First-principles data

Task: estimate the PET-OMat-S (machine-learned potential) result for Rh3Te2 (space group R32).
Answer: K0 105 GPa

Task: estimate the r2SCAN result for Sc4WMn5 (space group P4/mmm) (remark: doubtful: the cells may be in different spin or electronic states, so their differences needn't come from the stated change).
Answer: K0 67 GPa